First-principles data

Q: What does HSE06 give for a Zn substitutional on Sc in Sc2Te3 (Fddd) (Wyckoff site 16g, x = 0.12, y = 0.12, z = 0.04)?
A: The (0/−) charge transition level above the VBM is 0.00 eV and the (0/−) charge transition level below the CBM is 0.61 eV.

Task: estimate the r2SCAN result for BaCN2 (Pnma).
Answer: principal component of the electric field gradient at the barium site -7.39 ×10²¹ V/m², (V_xx − V_yy)/V_zz at the Ba site 0.45, Ba quadrupolar coupling constant C_Q (absolute value) 42.2 MHz, position of the highest-frequency peak in the barium NQR spectrum 21.8 MHz, principal component of the electric field gradient at the carbon site -3.98 ×10²¹ V/m² and (V_xx − V_yy)/V_zz at the C site 0.03

Q: What does r2SCAN+rVV10 with HSE06 band edges give for interstitial S in alpha-La2S3 (growth conditions giving the lowest defect formation energy)?
A: The defect formation energy with E_F halfway between the VBM and CBM is 1.81 eV.

Q: What does r2SCAN+rVV10 give for amorphous Al95Zr5 oxide (remark: a learned potential made the glass)?
A: The density ρ is 3.320 g/cm^3, the modulus of elasticity in tension is 167.389 GPa, the average cation coordination is 4.675, the average nearest-neighbor bond length is 1.833 angstrom and the ΔE_f is -3.247 eV atom⁻¹.

Q: What does r2SCAN+rVV10 give for CuAu(101) on HfO2(111) (baddeleyite structure) (remark: this method failed a lab check: a work of adhesion's change between two substrates)?
A: The work of interfacial separation per unit area is 0.87 J/m², the work of adhesion (capped at twice the metal surface energy) is 0.87 J/m² and the contact angle is 112 °.

Q: What does r2SCAN give for BaSrSi2 (Amm2)?
A: The shear elastic modulus is 26.7 GPa, the modulus of elasticity in tension is 65.5 GPa, the ν is 0.23, the density ρ is 3.91 g/cm^3, the K is 39.2 GPa and the universal anisotropy is 0.69.

Task: estimate the r2SCAN result for SrTeO3 (Pnma).
Answer: principal component of the electric field gradient at the strontium site 4.00 ×10²¹ V/m², (V_xx − V_yy)/V_zz at the Sr site 0.52, Sr quadrupolar coupling constant C_Q (absolute value) 29.5 MHz, position of the highest-frequency peak in the strontium NQR spectrum 4.80 MHz, principal component of the electric field gradient at the tellurium site -43.4 ×10²¹ V/m² and (V_xx − V_yy)/V_zz at the Te site 0.15

Q: What does r2SCAN with spin–orbit coupling give for LiYZnP2 (P3m1)?
A: The valence-band split-off energy is 0.066 eV, the valence-band spin splitting Δ_v is 0.00 meV, the conduction-band spin splitting Δ_c is 0.00 meV and the SOC-induced spin-splitting parameter α (conduction band) is 0.07 eV Å.

Task: estimate the r2SCAN result for Sr2CuPtO6 (P21/c).
Answer: size of the spin moment per copper atom with spin-orbit interaction included 0.84 Bohr magnetons, size of the spin moment per platinum atom with spin-orbit interaction included 0.38 Bohr magnetons, size of the spin moment per oxygen atom with spin-orbit interaction included 0.22 Bohr magnetons and total spin moment (SOC included) 2.71 μB per formula unit

Q: What does r2SCAN with spin–orbit coupling give for ZrSe3 (Cmcm) (remark: The undoped crystal's own electrons and holes change the coefficient by 10 μV/K or more up to 10¹⁹ per cm³ at 600 K and up to 10²⁰ at 900 K, and the second set's often at heavier doping and lower temperature too. Those values, of which some even have their sign reversed, hang on the gap, and on giving electrons and holes the same relaxation time. r2SCAN usually makes a gap too narrow)?
A: The thermopower S (undoped, a direction, 300 K) is -886 uV/K, the thermopower S (undoped, a direction, 600 K) is -569 uV/K, the thermopower S (undoped, a direction, 900 K) is -448 uV/K, the intrinsic Seebeck coefficient along the b axis at 300 K is -458 uV/K and the intrinsic Seebeck coefficient along the b axis at 600 K is -64 uV/K.

Task: estimate the r2SCAN result for the Mg 2p core level of wurtzite MgTe (P63mc) (reference: magnesium, in space group 194).
Answer: core-electron binding energy (CEBE) measured from the VB top 49.61 eV, core-electron binding energy shift (ΔCEBE) 0.11 eV, initial-state core-level shift -1.00 eV and final-state screening contribution to the chemical shift 1.11 eV

Task: estimate the HSE06 result for BaVWO6 (C2).
Answer: magnitude of the largest V magnetic moment within atomic spheres 0.79 Bohr magnetons

Q: What does r2SCAN with HSE06 band edges give for a C substitutional on P in Au3SnP7 (P21/m) (4f site at (0.17, 0.08, 0.83), at the chemical potential limit giving the lowest defect formation energy)?
A: The defect formation energy with E_F halfway between the VBM and CBM is 1.59 eV.

Task: estimate the r2SCAN result for AlB4N4P (R3m).
Answer: lowest optical-branch frequency at the BZ center (negative for an imaginary mode) 170.9 1/cm

Task: estimate the rMS-RPBEl result for Mg2SiO4 (P-3m1) (-2.4% biaxial strain in the (0001) plane, other dimensions held).
Answer: directionally averaged hole effective mass (harmonic mean) 3.435 m0, total energy per atom referenced to zero strain 10.66 meV per atom and mean in-plane stress (negative in compression) -6.487 GPa

Task: estimate the r2SCAN with spin–orbit coupling result for hole transport in Ba3Y4O9 (R32).
Answer: max. power factor/τ (T = 600 K) 12 ×10¹⁰ W/(m K² s)